Simulation summary

Rh₉Y₃GeB₂ in #164 / r2SCAN / energy above hull: 96 meV/atom / cohesive energy: 5.89 eV/atom / states at Fermi level: 0.55 per eV per atom / unenhanced Sommerfeld coefficient: 19.4 mJ/(mol K²) / density: 9.03 g/cm³
BaGa2Te4 in Cccm / r²SCAN+rVV10 / vibrational entropy (50 K): 61.6 J/(mol K) / vibrational entropy (100 K): 140.7 J/(mol K) / vibrational entropy (200 K): 245.7 J/(mol K) / vibrational entropy (298 K): 312.2 J/(mol K) / vibrational entropy (600 K): 432.6 J/(mol K) / vibrational entropy (1000 K): 520.8 J/(mol K)
HgMg₂Te₃ in #9 / a learned potential, harmonic, at constant volume, without any electrons' part, on a structure that the potential relaxed and DFT didn't / harmonic heat capacity at 298 K by a learned potential: 142.2 J/(mol K)
Co₃Nb₃C in #227 / r2SCAN / energy above hull: 36 meV/atom / cohesive energy: 6.12 eV/atom / states at Fermi level: 0.83 per eV per atom / unenhanced Sommerfeld coefficient: 13.79 mJ/(mol K²) / density: 8.44 g/cm³
La2CoPt in Amm2 / r2SCAN / energy above hull: 132 meV/atom / cohesive energy: 5.12 eV/atom / states at Fermi level: 0.58 per eV per atom / unenhanced Sommerfeld coefficient: 5.48 mJ/(mol K²) / density: 9.13 g/cm³ / formation energy with spin-orbit coupling: -0.540 eV/atom
InPtBiO₆ in #102 / r2SCAN / energy above hull: 79 meV/atom / cohesive energy: 4.13 eV/atom / states at Fermi level: 0.04 per eV per atom / unenhanced Sommerfeld coefficient: 0.81 mJ/(mol K²) / density: 9.06 g/cm³ / formation energy with spin-orbit coupling: -1.042 eV/atom
Ga₂Fe₆N in #123, +2.4% biaxial strain parallel to (001) / PBEsol+DMFT / electronic heat capacity coefficient γ: 167.04 mJ/(mol K²)
Ta3Te4Se2 in C2/m / r²SCAN+rVV10 / energy above hull: 9 meV/atom / cohesive energy: 5.08 eV/atom / states at Fermi level: 0.34 per eV per atom / unenhanced Sommerfeld coefficient: 7.29 mJ/(mol K²) / density: 8.81 g/cm³ / formation energy with spin-orbit coupling: -0.587 eV/atom